First-principles data

LDA predicts that trigonal VW$_{2}$S$_{4}$Te$_{2}$ (#156) (remark: doubtful: the smearing may have much effect on the result; another spin order may be lower) has a net magnetic moment of 0.52 μB/formula unit.